First-principles data

- Ca7As3O2 (I4/mmm): LDA unit cell volume 497.1 Å³, number of formula units Z 2
- tetragonal WOsAl (P4/nmm): r²SCAN unit cell volume 87.84 Å³, number of atoms in the cell 6
- CsDyBeTe3 (Cmcm): r²SCAN unit cell volume (Z = 4) 856.6 Å³, volume per atom 35.69 Å³
- monoclinic Cs3La2LuS6 (C2/m): r²SCAN unit cell volume 748.4 Å³, number of atoms in the cell 24, volume per atom 31.18 Å³
- Be3ZnCd2S4Se2 (P1): PET-OMAD-S (machine-learned potential) unit cell volume 225.8 Å³, number of formula units Z 1, volume per atom 18.82 Å³
- orthorhombic barium sulphate (BaSO4) (Imma): HSE06 unit cell volume (Z = 4) 381.8 Å³, volume per atom 15.91 Å³
- monoclinic GaSiTe3 (C2/m): rVV10 unit cell volume (20 atoms) 609.9 Å³
- elpasolite cesium sodium scandium chloride: HSE06 unit cell volume (40 atoms) 1190 Å³, volume per atom 29.76 Å³
- hexagonal Mg2Mn(CN2)3 (P6_3/mcm): r²SCAN unit cell volume 264.2 Å³, number of formula units Z 2, volume per atom 11.01 Å³
- tetragonal K2TaBr6 (I4/mmm): r²SCAN unit cell volume (18 atoms) 586.8 Å³, volume per atom 32.60 Å³
- rhombohedral MgZnSSe (R3m): SCAN unit cell volume (hexagonal axes) 270.2 Å³, number of formula units Z 3
- monoclinic YSc5N6 (P2/m): PBE unit cell volume (Z = 1) 144.9 Å³
- trigonal Bi2SbTe3 (P-3m1): r2SCAN+rVV10 unit cell volume 408.1 Å³, number of atoms in the cell 12
- monoclinic La3WO7 (P2_1/m): r2SCAN+U unit cell volume 326.9 Å³, number of atoms in the cell 22
- hexagonal Co2MoVSb4 (P-6m2): PET-OMat-S (machine-learned potential) unit cell volume 147.8 Å³, number of atoms in the cell 8, volume per atom 18.47 Å³
- monoclinic CoSn2O2F3 (P2_1/c): r2SCAN+U+rVV10 unit cell volume 935.0 Å³, number of formula units Z 8, volume per atom 14.61 Å³
- NbTaC2 (R-3m): MACE-MPA-0 (machine-learned potential) unit cell volume (hexagonal axes) 135.9 Å³, number of formula units Z 3
- tetragonal AuCd2AlSe4 (I-42m): N12 unit cell volume (16 atoms) 418.0 Å³
- tetragonal InAlSe2 (I4/mcm): r2SCAN+rVV10 unit cell volume 405.4 Å³, number of formula units Z 4, volume per atom 25.34 Å³
- tetragonal LaTi2Pt2 (I4/mmm): r²SCAN unit cell volume (Z = 2) 207.2 Å³
- 6H perovskite Ba3Fe2TeO9: r2SCAN+U unit cell volume 409.8 Å³, number of formula units Z 2
- orthorhombic CaBi2 (Cmcm): RPBE unit cell volume (Z = 4) 392.6 Å³, volume per atom 32.72 Å³
- K2ZnO2 (Ibam): r²SCAN unit cell volume 333.8 Å³, number of atoms in the cell 20
- tetragonal Ni3AlSn (P4/nmm): r²SCAN unit cell volume (10 atoms) 133.1 Å³